Simulation summary

compound & space group & functional & result \\
\hline
Sr3Cu2O5 & Immm & DFT (r2SCAN) & electron mass parallel to the b-axis 2.1 mₑ; conduction-band effective mass along c 10 mₑ; electron effective mass along the a axis 27 mₑ \\
NaP15 & P-1 & r2SCAN+rVV10 & me* at 16° from [110] 0.56 mₑ; me* at 9° from [10−1] 1.4 mₑ; me* at 20° from [1−11] 2.5 mₑ \\
C16H20CuN14 & P-1 & r2SCAN+rVV10 & me* at 4° from [101] 12 mₑ \\
SrCu2CdF8 & I-4 & DFT (r2SCAN) & conduction-band effective mass parallel to the ab plane 10 mₑ \\
C14H7ClN4O5 & P-1 & r2SCAN+rVV10 & me* at 6° from b 3.7 mₑ; mn* at 6° to the bc-plane normal 25 mₑ \\
ZnTi2(PO4)3 & R-3c & r2SCAN+U & conduction-band effective mass along c 8.1 mₑ \\
C14H11ClN2OS & P-1 & r2SCAN+rVV10 & me* at 4° from c 2.3 mₑ; me* at 19° from [110] 11 mₑ \\
RbHoTe2 & R-3m & r2SCAN+rVV10 & conduction-band effective mass parallel to the ab plane 0.41 mₑ; conduction-band effective mass along c 0.71 mₑ \\
Li4CrO5 & C2/c & DFT (r2SCAN) & me* at 18° from [10−1] 3.8 mₑ; electron effective mass perpendicular to that direction 17 mₑ \\
two-layer pseudowollastonite (CaSiO3) & - & DFT (r2SCAN) & conduction-band effective mass at 5° from the a axis 0.49 mₑ; electron mass parallel to the b-axis 0.49 mₑ; me* at 5° from the ab-plane normal 0.50 mₑ \\
AlTa(PO4)2(SO4) & Cc & DFT (r2SCAN) & conduction-band effective mass along c 2.4 mₑ; electron mass parallel to the b-axis 3.4 mₑ \\
C12H12BrNO5 & P21 & r2SCAN+rVV10 & electron effective mass along the a axis 2.4 mₑ; electron mass parallel to the b-axis 12 mₑ \\
TlTcH2Br8 & C2/m & r2SCAN+rVV10 & electron mass parallel to the b-axis 2.4 mₑ; conduction-band effective mass at 20° from the a axis 3.0 mₑ; me* at 20° from the ab-plane normal 4.1 mₑ \\
Sr3ZrV2O9 & C2 & r2SCAN+U & electron mass parallel to the b-axis 0.65 mₑ; me* at 21° from [101] 1.8 mₑ \\
C8H20Cl4MoO2 & P21/c & r2SCAN+rVV10 & mn* at 4° to the bc-plane normal 15 mₑ; me* at 4° from c 24 mₑ; electron mass parallel to the b-axis 38 mₑ \\
beta-BaZrF6 & - & DFT (r2SCAN) & electron effective mass along the a axis 6.9 mₑ; electron mass parallel to the b-axis 7.8 mₑ; conduction-band effective mass along c 33 mₑ \\
Ca2MnO4 & Cmce & r2SCAN+U & conduction-band effective mass along c 0.31 mₑ; electron mass parallel to the b-axis 0.31 mₑ \\
Rb3Dy2ErO6 & C2/m & DFT (r2SCAN) & electron mass parallel to the b-axis 0.55 mₑ; electron effective mass along the a axis 0.55 mₑ; me* (⊥ ab) 0.64 mₑ \\
CsBi & P21/c & r2SCAN+rVV10 & electron mass parallel to the b-axis 0.24 mₑ; me* at 8° from c 0.93 mₑ; mn* at 8° to the bc-plane normal 3.5 mₑ \\
Sr2ZnUS5 & Cmc21 & DFT (r2SCAN) & electron effective mass along the a axis 3.8 mₑ \\
KOCN & R3m & DFT (r2SCAN) & conduction-band effective mass parallel to the ab plane 0.61 mₑ; conduction-band effective mass along c 0.83 mₑ \\
Li2PbNpO6 & R3 & DFT (r2SCAN) & conduction-band effective mass parallel to the ab plane 1.8 mₑ; conduction-band effective mass along c 0.92 mₑ \\
Ag2MgF4 & I4/mmm & DFT (r2SCAN) & conduction-band effective mass parallel to the ab plane 0.52 mₑ; conduction-band effective mass along c 0.47 mₑ \\
FeHBr4 & Cc & r2SCAN+U+rVV10 & me* at 14° from the ab-plane normal 39 mₑ; electron mass parallel to the b-axis 47 mₑ \\
Fr3NaBr4 & Cmmm & r2SCAN+rVV10 & electron mass parallel to the b-axis 0.35 mₑ; electron effective mass along the a axis 0.36 mₑ; conduction-band effective mass along c 0.36 mₑ \\
Ce4NpO10 & I4/mmm & DFT (r2SCAN) & conduction-band effective mass parallel to the ab plane 15 mₑ \\
BiOAt & P4/nmm & r2SCAN+rVV10 & conduction-band effective mass parallel to the ab plane 0.15 mₑ; conduction-band effective mass along c 3.1 mₑ \\
K2BaZn2Se4 & C2/m & r2SCAN+rVV10 & electron mass parallel to the b-axis 0.25 mₑ; conduction-band effective mass at 15° from the a axis 0.27 mₑ; me* at 15° from the ab-plane normal 0.34 mₑ \\
Li2Fe(HPO4)(PO4) & P21 & r2SCAN+U & electron effective mass along the a axis 35 mₑ \\
Mg6Ge2Si & Immm & DFT (r2SCAN) & electron mass parallel to the b-axis 0.27 mₑ; conduction-band effective mass along c 0.27 mₑ; electron effective mass along the a axis 0.28 mₑ \\
Ca2GeS4 & Ama2 & DFT (r2SCAN) & conduction-band effective mass along c 0.50 mₑ; electron effective mass along the a axis 0.67 mₑ; electron mass parallel to the b-axis 0.74 mₑ \\
CsHoZnSe3 & Cmcm & r2SCAN+rVV10 & electron effective mass along the a axis 0.25 mₑ; conduction-band effective mass along c 1.3 mₑ; electron mass parallel to the b-axis 2.2 mₑ \\